Computed values

| compound | space group | functional | result |
|---|---|---|---|
| Tl3YNp2Se6 | C2/m | r2SCAN+rVV10 | absolute local spin moment on Np including SOC 3.58 μ_B; total spin magnetization with SOC 7.75 μB per formula unit |
| TlPbCo2Cl8 | R-3 | r2SCAN+U+rVV10 | absolute local spin moment on Co including SOC 2.60 μ_B; total spin magnetization with SOC 6.76 μB per formula unit |
| MnAlIrO6 | P-31c | r2SCAN+U | absolute local spin moment on Mn including SOC 2.92 μ_B; absolute local spin moment on Ir including SOC 0.72 μ_B; absolute local spin moment on O including SOC 0.16 μ_B; total spin magnetization with SOC 1.24 μB per formula unit |
| KGdZnTe3 | Cmcm | r2SCAN+rVV10 | absolute local spin moment on Gd including SOC 6.99 μ_B |
| Fr3RhF7 | P4/mbm | r2SCAN | absolute local spin moment on Rh including SOC 0.57 μ_B; total spin magnetization with SOC 0.99 μB per formula unit |
| BiUTe | P4/nmm | r2SCAN+rVV10 | absolute local spin moment on U including SOC 2.56 μ_B; total spin magnetization with SOC 2.67 μB per formula unit |
| K2Am2Ti3O10 | Fmm2 | r2SCAN | absolute local spin moment on Am including SOC 5.42 μ_B; total spin magnetization with SOC 11.68 μB per formula unit |
| K2BaPaTe4 | P2/m | r2SCAN+rVV10 | absolute local spin moment on Pa including SOC 0.97 μ_B |
| RbAmS2 | P63/mmc | r2SCAN+rVV10 | absolute local spin moment on Am including SOC 5.67 μ_B; total spin magnetization with SOC 5.84 μB per formula unit |
| Ca2FeIr3Si4 | P-4m2 | r2SCAN | absolute local spin moment on Fe including SOC 2.07 μ_B |
| NaSr2UF8 | I4/mmm | r2SCAN+U | absolute local spin moment on U including SOC 2.47 μ_B; total spin magnetization with SOC 2.91 μB per formula unit |
| MnAu7 | I4/mmm | r2SCAN | absolute local spin moment on Mn including SOC 4.33 μ_B; total spin magnetization with SOC 4.45 μB per formula unit |
| MgCoSn | Pnma | r2SCAN | absolute local spin moment on Co including SOC 1.11 μ_B |
| Sc6CoPt5 | Cmmm | r2SCAN | absolute local spin moment on Co including SOC 1.69 μ_B |
| FrTiPo2 | C2/c | r2SCAN+rVV10 | absolute local spin moment on Ti including SOC 1.00 μ_B |
| ordered Hf0.5Ti0.5Pd | P21/m | r2SCAN | absolute local spin moment on Ti including SOC 0.73 μ_B |
| Ce2Pd9Sb3 | Cmcm | r2SCAN | absolute local spin moment on Ce including SOC 0.94 μ_B |
| Cs2MoI2Cl4 | I4/mmm | r2SCAN+U+rVV10 | absolute local spin moment on Mo including SOC 1.44 μ_B |
| NiPt2Cu | P4/mmm | r2SCAN | absolute local spin moment on Ni including SOC 0.92 μ_B; absolute local spin moment on Pt including SOC 0.22 μ_B; total spin magnetization with SOC 1.32 μB per formula unit |
| AuCrSnS3 | Cmcm | r2SCAN | absolute local spin moment on Cr including SOC 2.78 μ_B |
| TlBaCu2Cl6 | C2/c | r2SCAN+U+rVV10 | absolute local spin moment on Cu including SOC 0.30 μ_B |
| LiFe2I6 | C2/c | r2SCAN+U+rVV10 | absolute local spin moment on Fe including SOC 3.69 μ_B; absolute local spin moment on I including SOC 0.10 μ_B |
| Rb4CeAc3O8 | R-3m | r2SCAN+U | absolute local spin moment on Ce including SOC 0.93 μ_B; total spin magnetization with SOC 0.99 μB per formula unit |
| Na2AmSe3 | C2/m | r2SCAN+rVV10 | absolute local spin moment on Am including SOC 5.44 μ_B; absolute local spin moment on Se including SOC 0.22 μ_B; total spin magnetization with SOC 4.90 μB per formula unit |
| Na3Pa2TiSe6 | C2/m | r2SCAN | absolute local spin moment on Pa including SOC 1.07 μ_B; absolute local spin moment on Ti including SOC 1.38 μ_B |
| NiRuIr6 | P4/mmm | r2SCAN | absolute local spin moment on Ni including SOC 0.54 μ_B |
| Cs2U3OsO12 | R-3m | r2SCAN | absolute local spin moment on Os including SOC 1.20 μ_B |
| CePtH5 | Imm2 | r2SCAN | absolute local spin moment on Ce including SOC 0.97 μ_B |
| BaSr2IrO6 | P21/c | r2SCAN | absolute local spin moment on Ir including SOC 1.13 μ_B; absolute local spin moment on O including SOC 0.15 μ_B |
| Ti2MnPt | Fm-3m | r2SCAN | absolute local spin moment on Ti including SOC 0.73 μ_B; absolute local spin moment on Mn including SOC 2.87 μ_B; absolute local spin moment on Pt including SOC 0.19 μ_B; total spin magnetization with SOC 1.16 μB per formula unit |
| Ni2Pt9Zn | P4/mmm | r2SCAN | absolute local spin moment on Ni including SOC 1.00 μ_B |
| CsPbCo2Cl8 | R-3 | r2SCAN+U+rVV10 | absolute local spin moment on Co including SOC 2.60 μ_B; total spin magnetization with SOC 6.62 μB per formula unit |